Simulation summary

r2SCAN run on In2AgCuTe4 (Pm, #6), SL with (m, n) = (2, 2) finished: volume per atom = 32.4 A^3/atom
r²SCAN+U run on MnNa3F7 (Cm, #8) finished: net magnetization = 0.25 T